{"formula": "B2 RuHf", "sg": "#221", "xc": "r2SCAN", "unit-cell volume (2 atoms) [Å³]": 33.72}
{"formula": "nitratine (sodium nitrate)", "xc": "CHGNet 0.3.0+D3(BJ) (machine-learned potential)", "unit-cell volume (hexagonal axes, 30 atoms) [Å³]": 373.3, "volume per atom [Å³]": 12.44}
{"formula": "ordered Si0.5Ge1.5C3", "sg": "#8", "xc": "PBEsol", "unit-cell volume [Å³]": 208.6, "number of atoms in the cell": 20}
{"formula": "Ga7MgLa8O24", "sg": "#2", "xc": "PBEsol", "unit-cell volume (Z = 1) [Å³]": 472.4, "volume per atom [Å³]": 11.81}
{"formula": "NbTaSi", "sg": "#69", "xc": "vdW-DF3-opt1", "unit-cell volume (24 atoms) [Å³]": 384.6}
{"formula": "CaPbZr2O6", "sg": "Amm2", "xc": "PBEsol", "unit-cell volume (20 atoms) [Å³]": 275.0}
{"formula": "Cs3OBr", "sg": "P63/mmc", "xc": "r2SCAN+rVV10", "unit-cell volume (Z = 2) [Å³]": 359.5}
{"formula": "BeSe", "sg": "P63/mmc", "xc": "LDA", "unit-cell volume [Å³]": 56.37, "number of formula units Z": 2}
{"formula": "Ti3CO", "sg": "#151", "xc": "r2SCAN", "unit-cell volume [Å³]": 347.7, "number of atoms in the cell": 30}
{"formula": "Bi2NaRb4", "sg": "#166", "xc": "r2SCAN+rVV10", "unit-cell volume (hexagonal axes, Z = 6) [Å³]": 1868}
{"formula": "ordered AlAs0.5Sb0.5", "sg": "#156", "xc": "r2SCAN", "unit-cell volume (8 atoms) [Å³]": 208.7}
{"formula": "AgLa2N2I2", "sg": "#139", "xc": "r2SCAN+rVV10", "unit-cell volume [Å³]": 346.1, "number of formula units Z": 2}
{"formula": "CuPd2In", "sg": "Fm-3m", "xc": "OFR2", "unit-cell volume [Å³]": 240.6, "number of formula units Z": 4}
{"formula": "cubic silver tantalate", "xc": "PBEsol+SOC", "unit-cell volume (Z = 1) [Å³]": 61.91}
{"formula": "ZnCd2SeTe2", "sg": "#119", "xc": "PBE", "unit-cell volume [Å³]": 378.5, "number of formula units Z": 2}
{"formula": "C11H14OS", "sg": "#2", "xc": "r2SCAN+rVV10", "unit-cell volume [Å³]": 488.7, "number of formula units Z": 2, "volume per atom [Å³]": 9.050}
{"formula": "Hg3ZnS2Se2", "sg": "Cmm2", "xc": "Stillinger-Weber (force field)", "unit-cell volume [Å³]": 403.5, "number of atoms in the cell": 16}
{"formula": "barium phosphate", "sg": "#166", "xc": "r2SCAN", "unit-cell volume (hexagonal axes, Z = 3) [Å³]": 574.5}
{"formula": "MgS2C2O6F6", "sg": "#148", "xc": "SevenNet-l3i5+D3(BJ) (machine-learned potential)", "unit-cell volume (hexagonal axes, 51 atoms) [Å³]": 676.4}
{"formula": "KBeBr3", "sg": "Cmc21", "xc": "PBEsol", "unit-cell volume (Z = 4) [Å³]": 603.5}
{"formula": "Lu2Co2Al", "sg": "Fdd2", "xc": "PBE", "unit-cell volume (Z = 8) [Å³]": 707.2, "volume per atom [Å³]": 17.68}
{"formula": "PtCs2C2", "sg": "#164", "xc": "PBEsol", "unit-cell volume [Å³]": 141.1, "number of formula units Z": 1}
{"formula": "MnCuNaS2", "sg": "#10", "xc": "PBE", "unit-cell volume (10 atoms) [Å³]": 181.3}
{"formula": "strontium hydroxide", "sg": "#62", "xc": "HSEsol", "unit-cell volume [Å³]": 224.6, "number of atoms in the cell": 20}
{"formula": "Al2Ni2ScLa", "sg": "#164", "xc": "r2SCAN", "unit-cell volume [Å³]": 113.7, "number of formula units Z": 1}
{"formula": "half-Heusler PtMgSb", "xc": "AM05", "unit-cell volume [Å³]": 246.6, "number of atoms in the cell": 12}
{"formula": "RuSiO6", "sg": "#2", "xc": "r2SCAN+U+rVV10", "unit-cell volume [Å³]": 414.4, "number of formula units Z": 4}
{"formula": "Zr4N4BrClI2", "sg": "#39", "xc": "r2SCAN+D3(BJ)", "unit-cell volume [Å³]": 1108, "number of formula units Z": 4, "volume per atom [Å³]": 23.08}
{"formula": "TiHfC2", "sg": "#166", "xc": "r2SCAN", "unit-cell volume (hexagonal axes) [Å³]": 136.1, "number of formula units Z": 3}
{"formula": "K6Ir2O7", "sg": "C2/m", "xc": "r2SCAN", "unit-cell volume [Å³]": 585.0, "number of atoms in the cell": 30}
{"formula": "CoScSi", "sg": "#129", "xc": "r2SCAN", "unit-cell volume (6 atoms) [Å³]": 90.36}
{"formula": "Lu2NO", "sg": "#74", "xc": "PBEsol", "unit-cell volume [Å³]": 407.2, "number of atoms in the cell": 32}